crystal & symmetry & functional & remark & result \\
\hline
AuPrSb$_2$ & #129 & optB86b-vdW & 4f moments left out & magnetic moment 0.00 μB/formula unit \\
Ti$_2$NpO$_6$ & #12 & r²SCAN & - & magnetic moment per formula unit 0.00 μB \\